First-principles data

## NaFeUN3 (P21/m)
r²SCAN results
energy above hull: 110 meV/atom
cohesive energy: 5.05 eV/atom
density: 5.97 g/cm³
formation energy with spin-orbit coupling: -0.812 eV/atom

## HfNi2Ge (P6_3/mmc, #194)
LDA results
formation energy: -0.70 eV/atom